Computed values

Calculations on Sr<sub>3</sub>In<sub>2</sub>As<sub>4</sub> [C2/m] with PET-OMAD-S (machine-learned potential) yield a lowest zone-centre optic mode frequency (negative when imaginary) of 54.52 cm⁻¹. With AM05, we obtain for chalcopyrite AgInTe<sub>2</sub> a lowest zone-centre optic mode frequency (negative when imaginary) of 31.57 cm⁻¹. With PET-OMat-S+D3(BJ) (machine-learned potential), we obtain for Ga3AlSb4 [Pm] a lowest zone-centre optic mode frequency (negative when imaginary) of 34.99 cm⁻¹. With HSE06 hybrid DFT, we obtain for Sc<sub>2</sub>Ni<sub>2</sub>Si [Immm] ((001) plane strained biaxially by -2.25%, remaining dimensions unchanged) a lowest zone-centre optic mode frequency (negative when imaginary) of 173.5 cm⁻¹. Calculations on Sr<sub>5</sub>CaAg<sub>4</sub>Hg<sub>2</sub> [C2/m] (in the Sr<sub>5</sub>CaAg<sub>4</sub>Zn<sub>2</sub> lattice) with r2SCAN meta-GGA yield a lowest zone-centre optic mode frequency (negative when imaginary) of 30.80 cm⁻¹. Calculations on NdOs2Al2B [P4/mmm] with PET-OMat-S (machine-learned potential) yield a lowest zone-centre optic mode frequency (negative when imaginary) of 64.56 cm⁻¹. With DFT (PBEsol), we obtain for Sr<sub>6</sub>SeTe<sub>5</sub> [C2/m] a lowest zone-centre optic mode frequency (negative when imaginary) of 61.76 cm⁻¹, an ε<sub>∞</sub> (isotropic average) of 6.101, a Tr(κ<sub>L</sub>)/3 at 300 K of 5.154 W m⁻¹ K⁻¹, a Tr(κ<sub>L</sub>)/3 at 300 K with zero isotopic mass variance of 5.250 W m⁻¹ K⁻¹ and a n<sub>∞</sub> (orientational average) of 2.470. Calculations on Mo<sub>3</sub>Ag<sub>2</sub>Cu<sub>3</sub> [Amm2] with PET-MAD-S 1.6 (machine-learned potential) yield a lowest zone-centre optic mode frequency (negative when imaginary) of 64.78 cm⁻¹. Calculations on VCrPt<sub>6</sub> [P4/mmm] with DFT (PBEsol) yield a lowest zone-centre optic mode frequency (negative when imaginary) of 73.64 cm⁻¹. Calculations on Lu<sub>3</sub>GeSe<sub>2</sub> [Immm] with r2SCAN meta-GGA yield a lowest zone-centre optic mode frequency (negative when imaginary) of 74.10 cm⁻¹. Calculations on Pb2MgSnTe4 [P4mm] (on the lattice of Pb2CdSnTe4) with DFT (PBEsol) yield a lowest zone-centre optic mode frequency (negative when imaginary) of 12.39 cm⁻¹. With DFT (PBEsol), we obtain for NaLi<sub>2</sub>BrI<sub>2</sub> [I4/mmm] (at 3 gigapascals) a lowest zone-centre optic mode frequency (negative when imaginary) of 45.33 cm⁻¹, an ε<sub>∞</sub> (isotropic average) of 4.077, a n<sub>∞</sub> (orientational average) of 2.019 and a linear birefringence (e-ray index minus o-ray index) of -0.028.